DFT results

- BiAlO$_{3}$ (No. 160): TPSS unit cell volume (hexagonal axes, Z = 3) 167.6 Å³, volume per atom 11.17 Å³
- YAuSb (No. 194): r²SCAN unit cell volume 309.7 Å³, number of atoms in the cell 12
- Ba2Mg6CuZn (Fm-3m): r²SCAN unit cell volume 1113 Å³, number of atoms in the cell 40
- Sr$_{2}$NiSi (No. 160): r²SCAN unit cell volume (hexagonal axes, Z = 3) 366.6 Å³
- La$_{4}$SbTeSe$_{2}$ (No. 74): r2SCAN+rVV10 unit cell volume (32 atoms) 995.5 Å³
- tin monosulfide (No. 36): r2SCAN+rVV10 unit cell volume 198.9 Å³, number of formula units Z 4, volume per atom 24.86 Å³
- θ-Al2Cu (I4/mcm): PET-OMAD-S (machine-learned potential) unit cell volume (Z = 4) 173.5 Å³
- NbMoMn$_{3}$P$_{5}$ (No. 62): r2SCAN+rVV10 unit cell volume (Z = 4) 578.0 Å³, volume per atom 14.45 Å³
- CaBi (P4/mmm): r2SCAN+D3(BJ) unit cell volume 59.79 Å³, number of atoms in the cell 2
- CaMg3Ti4O12 (Im-3): r2SCAN+U unit cell volume (Z = 2) 412.4 Å³, volume per atom 10.31 Å³
- ordered In$_{0.75}$Ga$_{0.25}$N (No. 8): PBE unit cell volume (16 atoms) 238.9 Å³, volume per atom 14.93 Å³
- TaAu$_{3}$ (No. 59): r²SCAN unit cell volume 137.9 Å³, number of formula units Z 2
- CuV2O5 (Pmmn): r2SCAN+U unit cell volume 218.4 Å³, number of atoms in the cell 16
- Rb$_{2}$CuSbCl$_{6}$ (No. 225): r2SCAN+rVV10 unit cell volume 1066 Å³, number of formula units Z 4
- YSc$_{3}$O$_{8}$ (No. 8): r2SCAN+D3(BJ) unit cell volume (Z = 2) 265.0 Å³, volume per atom 11.04 Å³
- Ni5Pt4 (C2/m): r²SCAN unit cell volume (18 atoms) 235.4 Å³
- Ti$_{6}$AlGa$_{2}$N$_{3}$ (No. 12): r²SCAN unit cell volume 312.1 Å³, number of atoms in the cell 24
- ferroelectric lithium tantalate (No. 161): PBE unit cell volume (hexagonal axes) 325.6 Å³, number of atoms in the cell 30, volume per atom 10.85 Å³
- TaRhB (Pnma): PBE unit cell volume 148.7 Å³, number of formula units Z 4
- arsenic trioxide (No. 137): r2SCAN+D4 unit cell volume (Z = 4) 318.2 Å³
- antifluorite K2O (Fm-3m): r²SCAN unit cell volume (12 atoms) 257.6 Å³
- bismuth antimonide (No. 194): PBE unit cell volume (Z = 2) 132.8 Å³, volume per atom 33.21 Å³
- LuVHg (No. 42): PBEsol unit cell volume (12 atoms) 243.0 Å³, volume per atom 20.25 Å³
- U$_{4}$B$_{3}$C$_{5}$ (No. 25): SevenNet-0 (machine-learned potential) unit cell volume (12 atoms) 139.8 Å³
- Si5Ge3 (P-43m): GFN1-xTB (tight binding) unit cell volume (8 atoms) 182.7 Å³, volume per atom 22.84 Å³
- Mg$_{3}$VO$_{4}$ (No. 65): r²SCAN unit cell volume 150.8 Å³, number of atoms in the cell 16
- ordered TiS$_{0.2}$SeTe$_{0.8}$ (No. 156): rev-vdW-DF2 unit cell volume 348.0 Å³, number of atoms in the cell 15, volume per atom 23.20 Å³
- La$_{2}$PbSnO$_{6}$ (No. 148): r²SCAN unit cell volume (hexagonal axes, Z = 3) 479.4 Å³
- GdIr$_{2}$Ga$_{2}$ (No. 129): r²SCAN unit cell volume (Z = 2) 181.0 Å³
- magnesium ditelluride (No. 58): r2SCANh unit cell volume (6 atoms) 182.3 Å³
- RbAs$_{2}$F$_{7}$ (No. 12): r²SCAN unit cell volume (20 atoms) 340.6 Å³
- Hg6SeS2Te3 (P31m): Stillinger-Weber (force field) unit cell volume 355.6 Å³, number of formula units Z 1